r²SCAN+rVV10 predicts that Hg7Cd24WTe32 (P222) has a conventional cell volume of 2210 Å³ and a number of atoms in the cell of 64.
PET-OMat-S (machine-learned potential) predicts that trigonal InGa2Sb3 (P3m1, No. 156) has a cell volume V of 193.4 Å³ and a number of atoms in the cell of 6.
GGA-PBEsol gives monoclinic SnGe3Se2S2 (Pm, No. 6) a cell volume V of 177.5 Å³, a number of atoms in the cell of 8 and a volume per atom of 22.19 Å³.
PBEsol+SOC gives HfCu4Zn (F-43m) a unit cell volume (24 atoms) of 316.9 Å³ and a volume per atom of 13.20 Å³.
HSE06+D3 predicts that cinnabar-type mercury(II) selenide (P3_221, No. 154) has a unit cell volume of 149.9 Å³ and a number of formula units Z of 3.
r²SCAN gives tetragonal ThCuPO (P4/nmm, No. 129) a unit cell volume (8 atoms) of 125.8 Å³ and a volume per atom of 15.73 Å³.
r²SCAN predicts that orthorhombic CsAuZnTe2 (Cmme, No. 67) has a unit cell volume of 702.5 Å³, a number of atoms in the cell of 20 and a volume per atom of 35.13 Å³.
DFT-LDA predicts that orthorhombic ZrTiSi2 (Cmmm, No. 65) has a unit-cell volume of 124.5 Å³ and a number of atoms in the cell of 8.
MACE-MPA-0 (machine-learned potential) gives orthorhombic HfTiN (Cmmm, No. 65) a volume of the conventional unit cell of 167.5 Å³ and a number of formula units Z of 4.
r²SCAN+rVV10 predicts that tetragonal NH4BF4 (P-4, No. 81) has a volume of the conventional unit cell (Z = 1) of 97.70 Å³.
PET-OMat-S (machine-learned potential) predicts that half-Heusler HfNiSi has a unit cell volume (Z = 4) of 192.0 Å³ and a volume per atom of 16.00 Å³.
HSE gives Mg3CdS4 (Pmn21) a unit-cell volume of 373.9 Å³ and a number of formula units Z of 2.